tetragonal V2ThCaO8 (I-4m2, no. 119)
functional: DFT-r2SCAN
density: 4.90 g/cm³
energy above competing phases: -64 meV/atom
cohesive energy: 6.58 eV/atom

La3FeSb6 (C2)
functional: DFT-r2SCAN
density: 6.76 g/cm³
cohesive energy: 4.06 eV/atom
states at Fermi level: 0.337 per eV per atom

CuB9N9I (P-6)
functional: r²SCAN+rVV10
density: 3.08 g/cm³
energy above competing phases: 20 meV/atom
cohesive energy: 6.54 eV/atom

cubic InPt2Tm (Fm-3m, no. 225)
functional: DFT-PBE
density: 14.54 g/cm³
energy above competing phases: 33 meV/atom
states at Fermi level: 0.44 per eV per atom